r²SCAN predicts that La2AgInS5 [Cmc2_1, orthorhombic] (remark: signs depend on the cell's orientation) has a lattice contribution to the linear electro-optic coefficient r51 of -1.00 pm/V, a lattice contribution to the linear electro-optic coefficient r23 of -1.24 pm/V, a lattice contribution to the linear electro-optic coefficient r13 of -0.40 pm/V, a lattice contribution to the linear electro-optic coefficient r33 of 0.16 pm/V and a lattice contribution to the linear electro-optic coefficient r42 of -0.22 pm/V. r²SCAN predicts that PdPt3Sb2 [C2/m, monoclinic] has a 400–700 nm absorption cross section per volume of a sphere in water in the small-particle limit of 16 μm²/μm³ and a 700–1350 nm absorption cross section per volume of a sphere in water in the small-particle limit of 4.4 μm²/μm³. r²SCAN gives Ta5Nb4Pd [P4/mmm] a ρλ along the worst axis of 13.1 ×10⁻¹⁶ Ω m². r²SCAN+U gives InGaCrF6 [C2, monoclinic] a first-order pressure coefficient of the electronic gap of -4.1 meV/GPa, a calculated band gap volume deformation potential of 0.12 eV, a calculated volume deformation potential of the minimum direct band gap of 0.02 eV, a d ln μ/d ln V of the magnetic moment μ of 0.01 and a bulk modulus of 29.5 GPa. r²SCAN predicts that Pd2AgGa2 [P4/mbm, tetragonal] has a Ga 4p PDOS per atom integrated over occupied states of 2.3 and a centroid of the occupied Ga 4p PDOS (E_F = 0) of -3.84 eV. r²SCAN+U+rVV10 gives Cs3TlMn2Cl8 [P-3m1] a conduction-band effective mass of 3.80 m_0. r²SCAN gives K2PtS2 [Immm, orthorhombic] (at 300 K) a frequency ω at which the normalized cumulative κ_L reaches 50% of 61 1/cm and a frequency ω at which the normalized cumulative κ_L reaches 90% of 130 1/cm. r²SCAN+rVV10 gives Ba6P3O [Cmc2_1, orthorhombic] a density of states at the Fermi level of 0.24 per eV per atom. r²SCAN gives SrPdGa [Pbcm] a d_NN(Pd–Ga) of 2.62 angstrom and a d_NN(Sr–Pd) of 3.01 angstrom. r²SCAN gives ScZrPtCu [F-43m, cubic] a density of states at the Fermi level of 0.78 per eV per atom. r²SCAN gives Pr4NS3Cl3 [P63mc] a m_h (∥ ab) of 3.5 m_0 and a hole effective mass along [001] of 0.81 m_0. r²SCAN + SOC predicts that MnPd4Bi [C2/m] has a magnetocrystalline anisotropy constant of 0.55 MJ/m³ and a magnetic anisotropy energy (MAE) of 0.34 meV per magnetic atom. r²SCAN gives Co6GeSi [P4/mmm] an unscreened Drude plasma energy of 5.99 eV, a minimum Drude plasma frequency over polarization directions of 5.84 eV, a first (lowest) plasmon energy of 18.80 eV, a solar absorptance at zero transmittance of 41 %, a luminous transmittance T_lum for a 10 nm thin film of 18 % and a spectral extent of optical hyperbolicity of 0.00 eV. r²SCAN gives Pt2AuCu3 [P4/mmm, tetragonal] a lowest q = 0 optical phonon frequency ν_opt (minus sign if imaginary) of 82.08 1/cm. r²SCAN gives a dilute In solute in C54 TiGe2 [Fddd] (remark: it replaces Ge) a solution energy E_sol at solute saturation of 0.77 eV and a relaxation volume ΔV_rel of 8.4 Å³ per solute atom. r²SCAN with HSE06 band edges predicts that the MoN/4H-SiC (0001) contact (remark: this method failed its lab check) has a Φ_Bn of 1.56 eV and a Φ_Bp of 1.57 eV. r²SCAN predicts that DyTiGe [P4/nmm, tetragonal] has an elastic stiffness C11 of 149 GPa, an elastic stiffness C12 of 84.8 GPa, an elastic stiffness C13 of 47.1 GPa, an elastic stiffness C33 of 182 GPa, an elastic stiffness C44 of 59.3 GPa and an elastic stiffness C66 of 97.5 GPa. r²SCAN+rVV10 gives BaSrSn2Bi [Imm2, orthorhombic] an atomic volume of 36.6 Å^3/atom. r²SCAN gives the Zr2GaC(10-11) surface [R-3m, rhombohedral] (terminated by a half-occupied layer of Ga, with Zr beneath) a displacement of surface gallium atoms away from the middle of the slab of -0.63 angstrom. r²SCAN predicts that the aragonite-type LaBO3(001) surface (O-terminated, with La beneath) has an occupied surface-state level above the bulk VBM of 0.21 eV and a direction-averaged surface stress (tensile positive) of 0.8 N/m. r²SCAN+rVV10 gives tetragonal WSi2 (110)/hexagonal MgTe (10-10) (remark: this method failed a lab check: work of separation) a work of separation (WoS) of 1.08 J m-2. r²SCAN+rVV10 gives CsB3Se5 [P2_1, monoclinic] a calculated VBM–CBM gap of 2.21 eV. PBEsol predicts that NbRu2 [I4/mmm, tetragonal] (on the lattice of MoRu2) has a basal-plane resistivity scaling figure of merit (ρ_0λ) of 5.991 10⁻¹⁶ Ω m² and a ρλ product along [001] of 10.76 10⁻¹⁶ Ω m². HSE06 predicts that Nb substituting for Mo in LiTlNd2Mo4O16 [C2/c, monoclinic] (site 8f at 0.02 0.06 0.09) (remark: further charges may be stable; 4f levels left out) has a charge-state transition level (0/−) referenced to the VBM of 0.75 eV and a charge-state transition level (0/−) under the CBM of 3.07 eV.